r2SCAN+U predicts that melilite-type Sr2MnGe2O7 has a 1D u_rms(Sr) at 298 K of 0.109 Å, a 1D u_rms(Mn) at 298 K of 0.097 Å, a 1D u_rms(Ge) at 298 K of 0.085 Å and a 1D u_rms(O) at 298 K of 0.125 Å. r2SCAN+rVV10 with HSE06 band edges predicts that TiO2(100) [P4_2/mnm] on rhombohedral AlF3(01-12) has a band offset VBM(TiO2) − VBM(AlF3) of 2.63 eV and a band offset CBM(TiO2) − CBM(AlF3) of -4.74 eV.